Computed values

| Compound | Space group | Method | Worst-axis resistivity scaling figure of merit ρ_0 × λ [×10⁻¹⁶ Ω m²] |
|---|---|---|---|
| GdY3Ag4 | P4/mmm | r²SCAN | 17.3 |
| CaFeAl4 | Pmma | r²SCAN | 115 |